Computed values

* Bi6MoO12 (R-3), P substituting for O (next to 2 Bi), 1 in 24: DFT-LDA (remark: doubtful: it includes the strain energy of another functional's geometry) ΔE_sub 6.49 eV
* Mg3V2O8 (magnesium orthovanadate) (Cmce, No. 64), Se_O defect (site 1 of 3), 1-in-16 replacement: GGA-PBEsol ΔE_sub 5.15 eV
* Fe13Ge3 (Pm-3m, No. 221), Sb_Ge defect, 1-in-6 replacement: r²SCAN ΔE_sub 0.79 eV
* A15 niobium stannide, Bi_Nb defect, 1-in-24 replacement: SevenNet-0 (machine-learned potential) ΔE_sub 2.01 eV
* 15R-carborundum, S_C defect (site 2 of 5), 1-in-35 replacement: r²SCAN ΔE_sub 4.24 eV
* SnTaSSe3 (P3m1, No. 156), Bi_S defect, 1-in-4 replacement: rev-vdW-DF2 ΔE_sub 2.21 eV
* Zr6CN (P-31c, No. 163), P_N defect, 1-in-4 replacement: r2SCAN+rVV10 ΔE_sub 1.74 eV
* Al2Pt4ScY (P-6m2, No. 187), Ge_Al defect, 1-in-8 replacement: r2SCAN+rVV10 ΔE_sub 0.82 eV
* Rh3Te8 (R-3, No. 148), Se_Te defect (4-fold site), 1-in-24 replacement: r²SCAN ΔE_sub 0.19 eV
* ZnSiO3 (zinc metasilicate) (Ibam, No. 72), Sn_Si defect, 1-in-8 replacement: r²SCAN (remark: doubtful: the cell isn't fully relaxed) ΔE_sub 5.00 eV
* PtRhV6 (Pm-3, No. 200), Fe_Rh defect, 1-in-4 replacement: PET-OMat-S (machine-learned potential) ΔE_sub 0.57 eV
* SnSb2Te4 (R-3m), Lu substituting for Sb, 1 in 8: SevenNet-l3i5 (machine-learned potential) (remark: doubtful: it includes the strain energy of another functional's geometry) ΔE_sub -2.73 eV
* B2 RuTi (Pm-3m, No. 221), Y_Ti defect, 1-in-16 replacement: HSE (remark: doubtful: it includes the strain energy of another functional's geometry) ΔE_sub 2.03 eV
* TaTiSi (P31m, No. 157), Ge_Si defect (6-fold site), 1-in-9 replacement: HSE ΔE_sub 0.47 eV
* Sn3Te2S2 (P-1, No. 2), Bi_Te defect, 1-in-10 replacement: GGA-PBEsol ΔE_sub 0.64 eV
* Tl2GeSe3 (P-1), V substituting for Ge, 1 in 6: HSE (remark: doubtful: it includes the strain energy of another functional's geometry) ΔE_sub -1.48 eV
* CaC6 (P63/mmc, No. 194), Zr_Ca defect, 1-in-8 replacement: GGA-PBEsol (remark: doubtful) ΔE_sub 1.12 eV
* Au2Nb (P6/mmm, No. 191), Y_Nb defect, 1-in-9 replacement: r²SCAN (remark: doubtful) ΔE_sub -1.92 eV
* orthorhombic CaTiO3 (Pnma), Zr substituting for Ti, 1 in 8: PET-OMat-S (machine-learned potential) ΔE_sub -0.63 eV
* TeSe2 (C2, No. 5), Ga_Te defect, 1-in-8 replacement: DFT-LDA (remark: doubtful: it includes the strain energy of another functional's geometry) ΔE_sub -0.70 eV
* Ti2Si2MoC5 (P3m1), Hf substituting for Ti (site 1 of 2), 1 in 8: GGA-PBEsol ΔE_sub 0.04 eV
* Rh4SiP (R-3m, No. 166), Sb_P defect, 1-in-4 replacement: r²SCAN ΔE_sub 2.10 eV
* Ga2In5P5As2 (Imm2, No. 44), Si_As defect (next to 4 In), 1-in-4 replacement: r2SCAN-L (remark: doubtful: it includes the strain energy of another functional's geometry) ΔE_sub 1.55 eV
* Pd5Ti3 (P4/mmm, No. 123), Cd_Ti defect (next to 10 Pd and 4 Ti), 1-in-12 replacement: r²SCAN ΔE_sub 1.36 eV
* In2Cs2As2O (C2/m, No. 12), Se_As defect, 1-in-8 replacement: HSE (remark: doubtful: it includes the strain energy of another functional's geometry) ΔE_sub -0.18 eV
* Al8C3N4 (R-3m, No. 166), B_C defect (6-fold site), 1-in-9 replacement: optPBE-vdW (remark: doubtful: it includes the strain energy of another functional's geometry) ΔE_sub -0.44 eV
* HfTaSnSe6 (P3m1), Nb substituting for Ta, 1 in 4: DFT-LDA (remark: doubtful: it includes the strain energy of another functional's geometry) ΔE_sub -0.30 eV
* La2BiSbTe2 (P-4m2), Pb substituting for Bi, 1 in 4: r2SCAN+rVV10 ΔE_sub 0.57 eV
* CuPt6Fe (P4/mmm, No. 123), Zn_Fe defect, 1-in-4 replacement: SevenNet-0 (machine-learned potential) ΔE_sub -0.60 eV
* TiSiC2 (Pmc21, No. 26), Hf_Ti defect, 1-in-8 replacement: MACE-MPA-0 (machine-learned potential) ΔE_sub -0.10 eV
* Pb2Ti3O8 (P-1), Sb substituting for Pb, 1 in 4: r2SCAN+rVV10 ΔE_sub 1.20 eV
* Sn3Ag7Au2 (Amm2, No. 38), Ga_Sn defect (next to 6 Ag and 6 Sn), 1-in-9 replacement: TM (remark: doubtful: it includes the strain energy of another functional's geometry) ΔE_sub -0.30 eV